| Formula | Space group | System | Theory | Remark | Result | observed |
|---|---|---|---|---|---|---|
| Al4NiHf | Cmcm, #63 | - | r²SCAN | - | N(E_F) 0.29 per eV per atom | - |
| amorphous Ga39Zn39In22 oxide | - | - | r2SCAN+rVV10 | a learned potential made the glass | density 5.681 g cm⁻³; Young's modulus E 96.2 GPa; average cation coordination 4.59; mean bond distance 1.987 Å; formation energy -1.79 eV atom⁻¹ | - |
| PdCs2H4 | I4/mmm, #139 | - | HSE06+BSE | - | E_opt (first bright exciton) 2.703 eV | - |
| Bi2Ru2ZrHf | P-4m2, #115 | - | LDA | doubtful: it includes the strain energy of another functional's geometry | E_f -0.2 eV atom⁻¹ | - |
| La2Se3 | Pnma, #62 | - | HSE06 | - | E_f -2.3 eV atom⁻¹ | La2Se3 (I-43d): formation enthalpy -933.5 kJ/mol |
| Ga2Ni3IrCo2 | P-4m2, #115 | - | PBEsol+SOC | - | theoretical electronic band gap 0.0 eV | - |
| Al5Sb3Te3 | Pmm2, #25 | - | r2SCAN+rVV10 | - | specific isochoric heat capacity c_v at T = 298 K 0.284 J/(g K) | - |
| V2MnFr2O6Br2 | Cmm2, #35 | - | r2SCAN+U | - | cell volume per atom 23 Å^3/atom | - |
| TaCaBaN3 | Cmcm, #63 | - | r²SCAN | - | E_f -1.4 eV atom⁻¹ | - |
| Cu3PtCa4 | Pmm2, #25 | - | r²SCAN | - | C44 27.5 GPa; C55 27.0 GPa; C66 26.3 GPa | - |
| Mg2Cd2STe2Se | Amm2, #38 | - | r²SCAN | - | softest optical mode frequency at q = 0 (negative if unstable) 32.88 1/cm | - |
| CrLu2O6 | I-42m, #121 | +1.5% shear strain between [110] and [001] | r²SCAN | - | softest optical mode frequency at q = 0 (negative if unstable) 74.57 1/cm; orientationally averaged electronic relative permittivity ε_r,∞ 4.293; mean long-wavelength refractive index 2.072 | - |
| Mn3Si | P6_3/mmc, #194 | spins 120° order | r²SCAN | - | net magnetic moment μ 0.0 μB/atom | - |
| CuSrRb2Cl5 | Cmc2_1, #36 | - | r2SCAN+rVV10 | - | cell volume per atom 29 Å^3/atom | - |
| AgCaP | Pnma, #62 | - | r2SCAN shifted to the HSE06 gap | - | refractive index in the long-wavelength limit 3.32; clamped-ion dielectric permittivity ε(∞) 11.0; n at 589 nm 4.17; zero-frequency electronic birefringence Δn(0) 0.208; birefringence at a wavelength of 589 nm 0.856; direct absorption onset at α = 1 μm⁻¹ 1.41 eV | - |
| In2Y2La2O | I4/mmm, #139 | - | SG4 | - | cell volume per atom 26 Å^3/atom | - |